First-principles data

| Formula | Symmetry | Theory | Remark | Ea(H₂O(g) dissociative adsorption, RPBE) [eV] | Dissociation barrier of adsorbed H₂O (RPBE) [eV] | RPBE transition-state energy for H₂O dissociation [eV] |
|---|---|---|---|---|---|---|
| Al1 Ni15 Zn4(115) surface | P4/mmm | RPBE | on (115), O next to Al, H to Al and Ni | 0.50 | 0.63 | 0.50 |